Computed values

With CHGNet 0.3.0 (machine-learned potential), we obtain for layered perovskite Sr2MoO4 [I4/mmm] a unit-cell volume of 210.0 Å³ and a number of atoms in the cell of 14.